At the r2SCAN level, In₃Cd₂Co₂Sc₄ (P2/m, no. 10) shows a cell volume V (Z = 1) of 223.5 Å³ and a volume per atom of 20.32 Å³.
At the revM06 level, TaCs₃Te₂Po₂ (Fmm2, no. 42) shows a cell volume V of 1573 Å³ and a number of formula units Z of 4.
At the r2SCAN level, BiPt6O8 (Pm-3) shows a cell volume V of 192.6 Å³ and a number of formula units Z of 1.
According to MACE-MPA-0 (machine-learned potential), Y₃Se₂S₂ (C2/m, no. 12) has a cell volume V of 361.9 Å³, a number of formula units Z of 2 and a volume per atom of 25.85 Å³.
According to PET-OMat-S (machine-learned potential), ZnNi₃Mn₂ (P-3m1, no. 164) has a cell volume V of 145.4 Å³ and a number of formula units Z of 2.
At the r2SCAN level, chalcopyrite CuInS2 (I-42d) shows a cell volume V (16 atoms) of 340.0 Å³ and a volume per atom of 21.25 Å³.
According to PET-OMAD-S (machine-learned potential), Cu₃Ti₄ (I4/mmm, no. 139) has a cell volume V (Z = 2) of 200.0 Å³.
At the PBE level, BN (P6₃/mmc, no. 194) shows a cell volume V (4 atoms) of 21.78 Å³.